DFT results

Formula & Symmetry & Method & Median phonon energy weighted by contribution to the resistivity at 77 K [meV] \\
\hline
TaTi$_7$N$_8$ & Fm$\bar{3}$m & PBEsol+SOC & 24 \\
PtLaSi$_2$ & Cmcm & r²SCAN & 14 \\